compound, space group, theory, result
trigonal calcium indium germanide (CaInGe), "P3m1, no. 156", PBEsol, unit cell volume (Z = 1) 75.06 Å³
tetragonal NbCs2SeCl5, "I4mm, no. 107", GAM, unit cell volume 604.9 Å³; number of formula units Z 2